Calculated properties

According to r2SCAN, K3CmSi2O7 [P6_3/mmc] has an effective density of states for holes at T = 300 K of 5.2e+20 cm^-3, a splitting between the top valence band and the next same-spin band of 0.00 eV and a depth of the opposite-spin valence-band top below the VBM of 0.90 eV.

According to HSE06 + SOC, Sr3Zn2P4 [C2/m] has an intrinsic thermopower along the third most conductive direction at 300 K of 349 uV/K, an intrinsic thermopower along the third most conductive direction at 600 K of 241 uV/K and an intrinsic thermopower along the third most conductive direction at 900 K of 191 uV/K.

According to r2SCAN, ordered YPt2In0.5Ga1.5 [P-4m2] has an interband imaginary permittivity ε″ at 3 eV of 8.5 and an interband imaginary permittivity ε″ at 5 eV of 7.4.

According to r²SCAN+U, MnAl2AsO8 [Cmmm] has a volume-normalized absorption cross section of a small nanosphere in water (400–700 nm) of 4.3 μm²/μm³ and a volume-normalized absorption cross section of a small nanosphere in water (700–1350 nm) of 6.3 μm²/μm³.